Simulation summary

crystal & symmetry & case & functional & remark & result \\
\hline
monoclinic HfO$_{2}$ & - & (Sr$_{\mathrm{Hf}}$ + Lu$_{\mathrm{Hf}}$) complex & HSE06 & the host may rearrange around Lu_Hf–Sr_Hf(+2); the host may rearrange around Lu_Hf–Sr_Hf(0) & ε(2+/0) − E$_{v}$ 0.17 eV; E$_{c}$ − ε(2+/0) 5.52 eV \\
CaCuSF & #129 & point defect F$_{\mathrm{S}}$ & HSE06 & further charges may be stable & ε(1+/1-) − E$_{v}$ 1.38 eV; E$_{c}$ − ε(1+/1-) 1.51 eV \\
high-pressure clinoenstatite (MgSiO$_{3}$) & #15 & point defect N$_{\mathrm{O}}$, crystallographic site 8f, atomic coordinates (0.15, 0.44, 0.58) & r²SCAN with HSE06 band edges & further charges may be stable & ε(0/1-) − E$_{v}$ 2.57 eV; E$_{c}$ − ε(0/1-) 4.07 eV \\
ScOCl & #59 & point defect V$_{\mathrm{Cl}}$ & DD-RSH-CAM & further charges may be stable & ε(1+/0) − E$_{v}$ 5.79 eV; E$_{c}$ − ε(1+/0) 2.05 eV \\